Task: estimate the r²SCAN result for monoclinic CaPr5C2Br9 in Cm.
Answer: volume of the unit cell (Z = 2) 1120 Å³

Task: estimate the PBEsol result for AuCu3 in I4/mmm.
Answer: volume of the unit cell 102.7 Å³, number of formula units Z 2 and volume per atom 12.84 Å³

Q: What does HSE06 give for trigonal BaLuP2O8 in P-3m1?
A: The volume of the unit cell is 190.3 Å³ and the number of formula units Z is 1.

Task: estimate the r²SCAN result for cubic Ni3Ga4Si3 in Im-3m.
Answer: volume of the unit cell (Z = 4) 558.8 Å³

Task: estimate the MACE-MPA-0 (machine-learned potential) result for orthorhombic CaAg in Cmcm.
Answer: volume of the unit cell 219.0 Å³, number of atoms in the cell 8 and volume per atom 27.37 Å³

Q: What does PET-OMat-S (machine-learned potential) give for monoclinic Ir2Ge3 in C2/c?
A: The volume of the unit cell (20 atoms) is 361.9 Å³ and the volume per atom is 18.09 Å³.

Q: What does r²SCAN give for orthorhombic TaNiAs in Pnma?
A: The volume of the unit cell is 168.4 Å³, the number of formula units Z is 4 and the volume per atom is 14.03 Å³.

Q: What does r²SCAN give for tetragonal Na2CaPt2 in I4/mmm?
A: The volume of the unit cell is 204.8 Å³ and the number of formula units Z is 2.

Q: What does rev-vdW-DF2 give for trigonal Bi4As2Se3 in P-3m1?
A: The volume of the unit cell is 253.5 Å³ and the number of atoms in the cell is 9.

Task: estimate the r²SCAN+D3(BJ) result for rhombohedral MgPSe3 in R-3.
Answer: volume of the unit cell (hexagonal axes) 708.9 Å³ and number of formula units Z 6

Task: estimate the vdW-DF3-opt1 result for Ba2SrCa in Cmm2.
Answer: volume of the unit cell 403.8 Å³ and number of formula units Z 2

Task: estimate the SevenNet-0+D3(BJ) (machine-learned potential) result for CdInSbTe in R3m.
Answer: volume of the unit cell (hexagonal axes, Z = 3) 421.1 Å³